DFT results

ZrTi7N8 in Fm-3m (at 300 K) was studied in r2SCAN, where its ω at 50% κ<sub>ph</sub> accumulation equals 140 cm^-1 and its ω at 90% κ<sub>ph</sub> accumulation equals 180 cm^-1.

Mg<sub>2</sub>Pd<sub>2</sub>InGa in Pmc2<sub>1</sub> was studied in r2SCAN, where its partial DOS of Pd 4d states at E<sub>F</sub> per eV and Pd atom equals 0.15, its partial DOS of In 5s states at E<sub>F</sub> per eV and In atom equals 0.086, its partial DOS of In 5p states at E<sub>F</sub> per eV and In atom equals 0.40, its partial DOS of Ga 4s states at E<sub>F</sub> per eV and Ga atom equals 0.097 and its partial DOS of Ga 4p states at E<sub>F</sub> per eV and Ga atom equals 0.49.

C7H3F3O2 in P21/c was studied in r2SCAN+rVV10, where its 2p orbital population per F atom (occupied states) equals 5.3 and its F 2p-band center vs. VBM (occupied states) equals -5.63 eV.

Within r2SCAN+U+rVV10, InTiSnCl<sub>6</sub> in C2 is found to have an energy above hull (E<sub>hull</sub>) of 54 meV atom⁻¹, a crystallographic density D<sub>x</sub> of 3.23 g/cm3 and a formation energy per atom including spin-orbit coupling of -1.396 eV atom⁻¹.

Within HSE06, the (100) surface of YNiGe<sub>3</sub> in Cmmm (8.1 Å film) is found to have a workfunction of 4.32 eV.

K2ThCl8 in C2/m was studied in r2SCAN+rVV10, where its d<sub>NN</sub>(Cl–Cl) equals 2.06 angstrom, its minimum Th–Cl interatomic distance equals 2.69 angstrom and its minimum K–Cl interatomic distance equals 3.06 angstrom.

Within r2SCAN+rVV10, TlSrSeCl in R3m is found to have a DOS effective mass m<sub>d</sub>* of the conduction band of 0.33 m_0, a N<sub>c</sub> at room temperature of 4.7e+18 cm^-3, an energy separation between the two lowest conduction bands of 2.09 eV, an effective mass of holes of 1.1 m_0, a valence-band density-of-states effective mass of 1.3 m_0 and a valence band effective density of states N<sub>v</sub> at room temperature of 3.8e+19 cm^-3.

Within r2SCAN, YFe6Sn6 in Immm is found to have a bulk elastic modulus of 103 GPa.

Within M06-HF, Li<sub>6</sub>TaBiO<sub>8</sub> in Fmm2 (-3% uniaxial strain along [010], other dimensions held) is found to have a theoretical smallest valence-to-conduction band gap at the same k-point of 10.39 eV.

Within PBEsol, CaS2SeTeZn3 in Pmm2 (remark: doubtful) is found to have an average ε<sub>∞</sub> of 6.408 and a direction-averaged n(0) of 2.531.

Within r2SCAN, CaIrGe2 in Cmcm is found to have a perceptual lightness L* of 74, a CIE a* of 0.00, a b* coordinate in CIELAB colour space of 7 and a CIE 1976 a,b chroma of 7.

Within PBEsol, CsPtO6I in P312 is found to have a formation energy from the elements of -0.82 eV atom⁻¹.

Within HSE06+SOC, In0.4375Ga0.5625As/Al0.6875Ga0.3125As0.75Sb0.25 on In0.25Al0.75As(001) is found to have a conduction band lineup (Al<sub>0.6875</sub>Ga<sub>0.3125</sub>As<sub>0.75</sub>Sb<sub>0.25</sub> measured from In<sub>0.4375</sub>Ga<sub>0.5625</sub>As) of 0.792 eV, a valence band lineup (In<sub>0.4375</sub>Ga<sub>0.5625</sub>As measured from Al<sub>0.6875</sub>Ga<sub>0.3125</sub>As<sub>0.75</sub>Sb<sub>0.25</sub>) of 0.107 eV, a theoretical bandgap of In<sub>0.4375</sub>Ga<sub>0.5625</sub>As of 0.743 eV and a theoretical bandgap of Al<sub>0.6875</sub>Ga<sub>0.3125</sub>As<sub>0.75</sub>Sb<sub>0.25</sub> of 1.64 eV.

Rh<sub>2</sub>AuAl in P4/mmm was studied in r2SCAN, where its resistivity–mean free path product along the worst axis equals 15.4 ×10⁻¹⁶ Ω m².

Within LDA, CaPN in P2<sub>1</sub>/m is found to have a lowest zone-center optical phonon frequency (negative if imaginary) of 117.3 cm^-1.

Within AMSET without the carriers' screening of phonons (r2SCAN's bands fitted to HSE06's, with spin-orbit coupling), LaAsS in Pnma (temperature: 900, bands: hse06, carriers: electrons, doping: 19) is found to have a μ<sub>n</sub> at 900 K from AMSET of 43 cm²/Vs, an AMSET electron mobility along the second-best axis at 900 K of 26 cm²/Vs, a relative contribution of polar optical phonons to electron scattering in the pure crystal at 900 K of 90 %, a Fröhlich scattering rate for electrons in the pristine material at 900 K of 123.3 per ps, an electron drift mobility μ computed using AMSET at a carrier density of 10¹⁹ cm⁻³ and 900 K of 40 cm²/Vs and a σ (AMSET, n<sub>e</sub> = 10¹⁹ cm⁻³, T = 900 K) of 66 S/cm.